## BiLa3O6 in P2_1/m, partner: Pd(001)
r²SCAN results
work of adhesion Wad on Pd(001) (r2SCAN): 0.50 J/m2
Wad/W_coh with Pd(001) (r2SCAN): 0.14
interface energy γ_int with the (001) face of palladium from r²SCAN: 1.98 J/m2